1. Ag3 Nb1 S3 Te1 [R3m, rhombohedral]: r²SCAN unit cell volume (hexagonal axes, 24 atoms) 685.1 Å³
2. Ni3Sb2Se2 [R-3m]: r²SCAN cell volume (hexagonal axes, Z = 3) 396.5 Å³, volume per atom 18.88 Å³
3. Gd1 Ru2 [Fd-3m, cubic]: MACE-MPA-0 (machine-learned potential) (remark: not the ground state) unit-cell volume 435.5 Å³, number of atoms in the cell 24
4. Ge1 Ir1 Y1 [Pnma, orthorhombic]: MACE-MPA-0 (machine-learned potential) volume of the conventional unit cell (Z = 4) 227.8 Å³